## MgNiFeO(PO4)2 (space group Pnma)
r²SCAN+U results
electron band mass: 4.20 m_0

## NiK₄Sb₂S₈ (space group P-1)
GGA-PBEsol results
electron band mass: 1.36 m_0

## TiCaSeO₆ (space group P-31c)
r²SCAN results
electron band mass: 1.20 m_0

## Li₆Br₂ICl₃ (space group P1)
r²SCAN+D3(BJ) results
electron band mass: 0.46 m_0